Task: estimate the DFT (r2SCAN) result for tetragonal Ni8B4H3 (P-42m).
Answer: magnetic moment 0.00 μB per formula unit

Task: estimate the DFT (r2SCAN) result for tetragonal Sr-Zn-Sn-Bi compound SrZnSnBi (I4/mmm).
Answer: net magnetic moment 0.00 μB/formula unit

Q: What does rMS-RPBEl give for LaCoSi (P4/nmm)?
A: The magnetic moment is 0.37 μB/formula unit.

Task: estimate the DFT (r2SCAN) result for Ba3TiO5 (I4/mcm).
Answer: magnetic moment per formula unit 0.00 μB